{"compound": "ZnAlPSe", "space_group": "R3m", "system": "Se on P's site", "method": "r²SCAN with HSE06 band edges", "E(1+/0) - E_VBM [eV]": 2.86, "E_CBM - E(1+/0) [eV]": 0.06, "E(0/1-) - E_VBM [eV]": 2.89, "E_CBM - E(0/1-) [eV]": 0.02}